cubic PtDySb (F-43m), H_i by r²SCAN with HSE06 band edges (remark: 4f levels left out) => (+/-) thermodynamic transition level above the valence band edge 0.22 eV, (+/-) thermodynamic transition level below the conduction band edge 0.55 eV
W(110) on HfN(110) (rock salt structure) by r²SCAN+rVV10 => work of separation 4.34 J m⁻², work of adhesion W_ad (at most 2γ_metal) 4.34 J m⁻², contact angle 84 °, interface distance d_int 2.23 angstrom
rhombohedral Pd2Te3 (R-3) by r²SCAN => shear modulus μ 21.0 GPa, modulus of elasticity 56.2 GPa, Poisson's ratio 0.34, volumetric mass density 8.06 g/cm3, hydrostatic bulk modulus 54.8 GPa, universal anisotropy 0.65
tetragonal zinc nickel cyanide (ZnNi(CN)4) (P42/mcm) by r²SCAN => Δa/a (%) per 1% ΔV/V 0.79, percent c-axis strain at 1% volumetric strain -0.58
Ce2NiGa10 (I4/mmm) by r²SCAN => EFG V_zz (Ni) -1.76 ×10²¹ V/m², Ni-site field-gradient asymmetry parameter 0.47, unsigned quadrupole coupling constant (QCC) of Ni 6.88 MHz, highest nuclear quadrupole resonance frequency of nickel 3.57 MHz
orthorhombic GaInMgS4 (Imma) by r²SCAN => indium 5s occupation number per atom 0.9, occupied In 5s band center relative to the valence band maximum -6.04 eV, indium 5p occupation number per atom 1.6, gallium 4s occupation number per atom 1.0, occupied Ga 4s band center relative to the valence band maximum -7.43 eV, gallium 4p occupation number per atom 1.6
triclinic C20H14N2O2 (P-1), F_O, site multiplicity 2, Wyckoff letter i, coordinates 0.41, 0.47, 0.73 by r²SCAN+rVV10 with HSE06 band edges (remark: further charges may be stable) => no. of unpaired e⁻ (charge +1) 0.00, no. of unpaired e⁻ (charge 0) 1
interface between Tl and ZnO(10-10) by r²SCAN with HSE06 band edges (remark: this method failed its lab check) => barrier height Φ_Bn 0.08 eV, barrier height Φ_Bp 2.42 eV